Computed values

Within HISS+SOC, Ba4CaBi2O2 (P4/mmm) is found to have a cell volume (9 atoms) of 291.2 Å³. MgZn$_{3}$O$_{4}$ (Pc, monoclinic) was studied in BLYP, where its cell volume V (16 atoms) equals 203.3 Å³. LiBe$_{2}$BO$_{4}$ (Pmn2$_{1}$, orthorhombic) was studied in DFT-r2SCAN, where its volume of the conventional unit cell equals 111.8 Å³ and its number of atoms in the cell equals 16. Within AM05, BePbSb$_{2}$ (I$\bar{4}$2d, tetragonal) is found to have a cell volume (16 atoms) of 464.0 Å³. Within DFT-PBEsol, Ge$_{3}$Si$_{3}$N$_{8}$ (P$\bar{6}$, hexagonal) is found to have a cell volume V of 159.2 Å³ and a number of atoms in the cell of 14. Within r2SCAN+rVV10, Ca$_{6}$Sn$_{2}$O (Fm$\bar{3}$m, cubic) is found to have a unit-cell volume of 938.5 Å³ and a number of formula units Z of 4. Within SevenNet-0 (machine-learned potential), SnSi$_{2}$GeO$_{8}$ (P$\bar{4}$m2, tetragonal) is found to have a cell volume (12 atoms) of 250.7 Å³. Within DFT-PBEsol, Ba$_{2}$In$_{5}$Al$_{3}$ (P$\bar{4}$m2, tetragonal) is found to have a volume of the conventional unit cell of 265.5 Å³ and a number of formula units Z of 1. Yb$_{2}$U$_{7}$O$_{3}$N$_{6}$ (I4/mmm, tetragonal) was studied in DFT-r2SCAN, where its unit cell volume equals 519.1 Å³ and its number of formula units Z equals 2. LaLu$_{2}$Ga$_{2}$ (I4/mmm, tetragonal) was studied in r2SCAN+rVV10, where its volume of the unit cell equals 256.7 Å³ and its number of atoms in the cell equals 10. AgAlSTe (Cc, monoclinic) was studied in optB86b-vdW, where its unit-cell volume (Z = 4) equals 407.8 Å³. Within DFT-PBEsol, MgZnO$_{2}$ (P3m1, trigonal) is found to have a volume of the conventional unit cell (4 atoms) of 47.42 Å³. Within DFT-r2SCAN, Mn$_{2}$CoB (C2/m, monoclinic) is found to have a volume of the unit cell of 169.4 Å³ and a number of formula units Z of 4. LaRhGe (P4/nmm) was studied in DFT-PBE, where its cell volume (6 atoms) equals 131.2 Å³. Nb2WMoS8 (Pmm2) was studied in rev-vdW-DF2, where its conventional cell volume (12 atoms) equals 223.0 Å³. ScAgTe$_{2}$ (P$\bar{3}$m1, trigonal) was studied in DFT-r2SCAN, where its cell volume V equals 106.1 Å³ and its number of formula units Z equals 1. CuGa$_{2}$AsS$_{2}$ (I$\bar{4}$m2, tetragonal) was studied in WC, where its volume of the conventional unit cell (Z = 2) equals 240.7 Å³ and its volume per atom equals 20.06 Å³. Cu$_{2}$GaAlS$_{4}$ (I$\bar{4}$, tetragonal) was studied in DFT-r2SCAN, where its unit cell volume equals 295.3 Å³ and its number of formula units Z equals 2. Within r2SCAN+rVV10, Ca$_{4}$Hf$_{3}$TiO$_{12}$ (I4mm, tetragonal) is found to have a unit cell volume of 529.2 Å³ and a number of formula units Z of 2. Ag$_{3}$In$_{3}$Sn$_{2}$ (Pm, monoclinic) was studied in MACE-MPA-0 (machine-learned potential), where its conventional cell volume equals 195.2 Å³ and its number of atoms in the cell equals 8. Within SevenNet-l3i5 (machine-learned potential), VCo$_{3}$Ni$_{3}$ (P6$_{3}$/m, hexagonal) is found to have a conventional cell volume of 151.4 Å³ and a number of formula units Z of 2. InAlN$_{2}$ (I$\bar{4}$2d, tetragonal) was studied in PET-MAD-S 1.6+D3(BJ) (machine-learned potential), where its volume of the unit cell (16 atoms) equals 201.8 Å³. Cs$_{2}$GeSe$_{3}$ (C2/m, monoclinic) was studied in DFT-r2SCAN, where its volume of the unit cell (Z = 4) equals 930.0 Å³. Au$_{2}$In$_{2}$SnSb (R3m, rhombohedral) was studied in r2SCAN-L, where its unit-cell volume (hexagonal axes) equals 458.1 Å³ and its number of formula units Z equals 3. Cs$_{3}$GdCl$_{6}$ (P$\bar{3}$1c, trigonal) was studied in DFT-PBE, where its unit cell volume equals 904.8 Å³ and its number of atoms in the cell equals 20. Within DFT-r2SCAN, Pd$_{2}$InAl (Fm$\bar{3}$m, cubic) is found to have a cell volume V of 254.2 Å³ and a number of formula units Z of 4. Within DFT-PBEsol, RuCuAl4 (P4/mmm) is found to have a unit-cell volume (Z = 1) of 97.77 Å³ and a volume per atom of 16.29 Å³. Within vdW-DF2, SeO$_{2}$Cl$_{2}$ (Fdd2, orthorhombic) is found to have a unit cell volume (Z = 8) of 934.0 Å³. Within PET-OMat-S+D3(BJ) (machine-learned potential), W$_{2}$Se$_{3}$Te (P3m1, trigonal) is found to have a cell volume V of 126.2 Å³ and a number of formula units Z of 1. Within MACE-MPA-0 (machine-learned potential), Bi2RuLaO6 (R3) is found to have a conventional cell volume (hexagonal axes) of 460.7 Å³ and a number of formula units Z of 3. NaMg$_{4}$ (I4/mmm, tetragonal) was studied in DFT-r2SCAN, where its cell volume equals 262.5 Å³ and its number of formula units Z equals 2. KMgUCl$_{6}$ (P$\bar{3}$1c, trigonal) was studied in r2SCAN+U, where its unit cell volume (18 atoms) equals 553.0 Å³.